We ran r²SCAN on NaHgBF₄ (space group No. 12) and found that its nearest neighbours (B–F) is 1.39 Å, its nearest neighbours (Na–F) is 2.23 Å and its nearest neighbours (Hg–Hg) is 3.15 Å.